| formula | theory | remark | total thermal conductivity at 300 K [W/(m K)] | electronic thermal conductivity at 300 K [W/(m K)] | vibrational thermal conductivity at 300 K [W/(m K)] |
|---|---|---|---|---|---|
| amorphous tungsten-nickel-boron-phosphorus (40 at.% W, 30 at.% Ni, 10 at.% B and 20 at.% P) | r2SCAN meta-GGA | a learned potential made the glass; this method failed its lab check | 4.24 | 3.77 | 0.47 |
| a-Ni$_{0.36}$Ir$_{0.28}$Al$_{0.2}$P$_{0.16}$ | r2SCAN meta-GGA | a learned potential made the glass; this method failed its lab check | 4.43 | 3.97 | 0.45 |